Simulation summary

Formula; Space group; Method; Remark; Result
RhPdCuSb; F-43m; r2SCAN; -; "unit cell volume (Z = 4) 242.1 Å³; volume per atom 15.13 Å³"
SnSiO4; Pmmm; rigid-ion Morse (force field); -; unit cell volume (12 atoms) 122.0 Å³
alpha-PbF2; Pnma; rev-vdW-DF2; -; "unit cell volume 192.2 Å³; number of formula units Z 4"
ZnS (zinc(II) sulfide); P63/mmc; PBEsol; -; unit cell volume (Z = 2) 64.12 Å³
MoZnAl2; I4/mmm; r2SCAN; -; "unit cell volume 117.0 Å³; number of atoms in the cell 8"
CsRbCN2; P-3m1; r2SCAN; -; "unit cell volume 277.7 Å³; number of atoms in the cell 10; volume per atom 27.77 Å³"
W2CoIr3; R-3m; MS-PBEl; not the ground state; "unit cell volume (hexagonal axes) 257.5 Å³; number of atoms in the cell 18"
ordered Hg2NI0.5Cl0.5; P63/mmc; PBEsol; -; unit cell volume (16 atoms) 428.2 Å³
Re2SSeTe2; R3m; r2SCAN+rVV10; -; "unit cell volume (hexagonal axes) 399.4 Å³; number of formula units Z 3"
CaIrFeGe2; I-4m2; PBEsol; -; unit cell volume (Z = 2) 169.3 Å³
Rb2Sn2Te3; C2/c; r2SCAN+rVV10; -; "unit cell volume 1100 Å³; number of atoms in the cell 28"
La5Pb3P; P63/mcm; r2SCAN; -; unit cell volume (18 atoms) 592.9 Å³
YTiPt2; P4/mmm; r2SCAN; -; "unit cell volume (Z = 1) 73.52 Å³; volume per atom 18.38 Å³"
zinc-blende GaSb; F-43m; TPSS; -; "unit cell volume (8 atoms) 235.5 Å³; volume per atom 29.43 Å³"
Mg4MnS5; I4/mmm; r2SCAN; -; "unit cell volume 351.2 Å³; number of formula units Z 2"
CdCuVO4; Cm; PET-OMat-S (machine-learned potential); -; "unit cell volume (Z = 2) 170.6 Å³; volume per atom 12.19 Å³"
NbTi5C6; P-3m1; GFN1-xTB (tight binding); -; unit cell volume (Z = 1) 112.0 Å³
Ag9In2Sn; P-3m1; r2SCAN; -; unit cell volume (12 atoms) 222.5 Å³
Lu2Si2O7 (lutetium disilicate); P21/c; PBEsol; -; "unit cell volume (22 atoms) 272.1 Å³; volume per atom 12.37 Å³"
CeMoO4; C2/c; r2SCAN+U; -; "unit cell volume 302.4 Å³; number of atoms in the cell 24; volume per atom 12.60 Å³"
TiNi4Ir; F-43m; r2SCAN; -; "unit cell volume (Z = 4) 283.2 Å³; volume per atom 11.80 Å³"
AgCuTlInSe4; I-4; PET-OMat-S (machine-learned potential); -; "unit cell volume 443.3 Å³; number of formula units Z 2"
Y2O3 (yttrium(III) oxide); P42/mcm; PBEsol; -; "unit cell volume (Z = 2) 156.0 Å³; volume per atom 15.60 Å³"
CrCo5Ge2; P4/mmm; PBE; -; "unit cell volume 93.28 Å³; number of atoms in the cell 8"